{"compound": "CsHgNO3Cl2", "space_group": "P6_3/mmc, No. 194", "method": "MACE-MPA-0 (machine-learned potential)", "remark": "without LO-TO splitting", "ω_max(Γ) [cm^-1]": 1284}
{"compound": "AlSc2In", "space_group": "Pmmm, No. 47", "system": "lattice parameters set to MgSc2In values", "method": "DFT-HSE06", "remark": "without LO-TO splitting", "ω_max(Γ) [cm^-1]": 227}
{"compound": "La4Au3Li", "space_group": "Pmm2", "method": "SevenNet-0 (machine-learned potential)", "remark": "without LO-TO splitting", "ω_max(Γ) [cm^-1]": 296}
{"compound": "Y3AsS2", "space_group": "P-3m1, No. 164", "method": "PET-OMat-S (machine-learned potential)", "remark": "without LO-TO splitting", "ω_max(Γ) [cm^-1]": 266}